Computed values

Q: What does r2SCAN give for Ca$_3$FeRuO$_8$ (#160)?
A: The crystal density is 4.004 g/cm^3, the average distance from each atom to its closest neighbor is 1.877 Å, the a-axis lattice constant is 5.496 Å, the c is 19.27 Å and the avg. 1NN shell distance (Ca site) is 2.601 Å.